ZrSi2O6 (P-31m) by r²SCAN → cell volume V (Z = 1) 84.87 Å³
Y4N3 (R-3m) by GGA-PBEsol → cell volume (hexagonal axes) 354.7 Å³, number of atoms in the cell 21
MnCoFe2 (Imm2) by PET-OMat-S (machine-learned potential) → unit cell volume (Z = 2) 82.37 Å³
V4Ru2Pt3 (I4/mmm) by r²SCAN → cell volume (18 atoms) 253.8 Å³
CoMn3N4 (Cmmm) by r²SCAN → volume of the conventional unit cell 140.6 Å³, number of formula units Z 2
RbBa2SbO (P4/mmm) by MS1 → cell volume V 162.8 Å³, number of formula units Z 1, volume per atom 32.57 Å³
Ga2Pt4TiMg (Amm2) by GGA-PBEsol → cell volume 242.7 Å³, number of atoms in the cell 16
CuCo2 (I4/mmm) by SevenNet-l3i5 (machine-learned potential) → unit cell volume (6 atoms) 68.39 Å³, volume per atom 11.40 Å³